Computed values

BaMgPt2In (space group No. 119), Ni_Pt center, Ni doping level: 25% / r²SCAN / density of states within about 0.4 eV of the Fermi energy 0.504 states/eV per atom
Mg5Ag4Cu (space group No. 123) / LDA / density of states within about 0.4 eV of the Fermi energy 0.277 states/eV per atom
Ti3Ta2NbMn3Ru3 (space group No. 35) / r2SCAN+rVV10 / density of states within about 0.4 eV of the Fermi energy 0.265 states/eV per atom
LaCoIrGe2 (space group No. 119), Ge_i× center, 25-atom host supercell / N12 / density of states within about 0.4 eV of the Fermi energy 0.602 states/eV per atom
Ag3Cu4 (space group No. 139), Cd_Ag center (12-fold site), 1 in every 15 substituted / r²SCAN / density of states within about 0.4 eV of the Fermi energy 0.276 states/eV per atom
L10 CoPt, Mn_Pt center, 1 in every 16 substituted / r²SCAN / density of states within about 0.4 eV of the Fermi energy 0.844 states/eV per atom / spin polarization around the Fermi energy -63.71 % / net spin magnetic moment per cell 41.88 Bohr magnetons / maximum site-projected spin moment 3.695 Bohr magnetons
LaRh2P2 (space group No. 67) / HISS / density of states within about 0.4 eV of the Fermi energy 0.256 states/eV per atom
Y3Ir2RhZn3 (space group No. 189), Pd_Ir center, Pd doping level: 25% / LDA / density of states within about 0.4 eV of the Fermi energy 0.534 states/eV per atom